{"compound": "(100)-oriented Nb2Si surface", "space_group": "I4/mcm, No. 140", "system": "6.1 Å film", "method": "hybrid DFT (HSE06)", "vacuum work function [eV]": 3.38}
{"compound": "(100)-oriented VPd surface", "space_group": "P4/nmm, No. 129", "system": "18.3 Å film", "method": "DFT (LDA)", "vacuum work function [eV]": 4.56}